| Crystal | Symmetry | Functional | Result |
|---|---|---|---|
| NbFe4Pd | F-43m | OFR2 | unit cell volume 298.4 Å³; number of atoms in the cell 24 |
| La4Si3 | I-43d | HSE06 hybrid DFT | unit cell volume (28 atoms) 813.1 Å³ |